Simulation summary

| Crystal | Symmetry | Case | Method | Remark | Result |
|---|---|---|---|---|---|
| Co$_2$KSe$_2$ | #139 | - | DFT-PBEsol | - | polycrystalline transverse sound velocity 2.277 km/s; θ$_D$ from elastic constants 283.1 K |
| triclinic C5H8LiNO4 | P1 | hole-type charge carriers | r2SCAN+SOC | The holes are so heavy that they may hop rather than move in bands, which the calculation assumes | absolute Seebeck coefficient S(T = 300 K) at doping level N = 1e+18 cm⁻³ 706 μV/K; absolute Seebeck coefficient S(T = 300 K) at doping level N = 1e+19 cm⁻³ 508 μV/K; absolute Seebeck coefficient S(T = 300 K) at doping level N = 1e+20 cm⁻³ 310 μV/K; absolute Seebeck coefficient S(T = 300 K) at doping level N = 1e+21 cm⁻³ 121 μV/K |